{"compound": "CdTe3Zn2", "space_group": "#9", "method": "r²SCAN with spin–orbit coupling", "intrinsic conductivity normalised by the relaxation time τ at 900 K [×10¹⁸ per Ω m s]": 0.0011}
{"compound": "ISbTe", "space_group": "#12", "method": "HSE06 with spin–orbit coupling", "largest principal value of the undoped σ/τ tensor at 600 K [×10¹⁸ per Ω m s]": 0.00044, "largest principal value of the undoped σ/τ tensor at 900 K [×10¹⁸ per Ω m s]": 0.023, "undoped σ/τ along the second-best conducting axis at 600 K [×10¹⁸ per Ω m s]": 0.00030, "undoped σ/τ along the second-best conducting axis at 900 K [×10¹⁸ per Ω m s]": 0.014, "σ/τ (no doping, third principal direction, T = 600 K) [×10¹⁸ per Ω m s]": 0.00012, "σ/τ (no doping, third principal direction, T = 900 K) [×10¹⁸ per Ω m s]": 0.0068}
{"compound": "pyrostilpnite (Ag3S3Sb)", "method": "r²SCAN with spin–orbit coupling", "intrinsic conductivity normalised by the relaxation time τ at 900 K [×10¹⁸ per Ω m s]": 0.00031}